## Al7P4Sb3 (#160)
HSE06 hybrid DFT results
calculated band-gap energy: 0.86 eV

## ZrK2Br4Cl2 (#12)
HSE06 hybrid DFT results
calculated band-gap energy: 3.87 eV

## MoScO4F (#62)
HSE06 hybrid DFT results
calculated band-gap energy: 5.31 eV

## ScMnSb2 (#164)
HSE12 results
calculated band-gap energy: 0.00 eV